Calculated properties

r²SCAN gives La3BeScS7 in P63, no. 173 a cell volume of 555.1 Å³, a number of formula units Z of 2 and a volume per atom of 23.13 Å³. r²SCAN gives CoAl2 in I4/mmm, no. 139 a cell volume (6 atoms) of 75.19 Å³.